DFT results

HSE06 hybrid DFT predicts that AsBePSn (Cc) has a HSE06 minimum same-k energy spacing from the lowest conduction band to the next near the conduction band minimum (up to 5 eV) of 0.05 eV.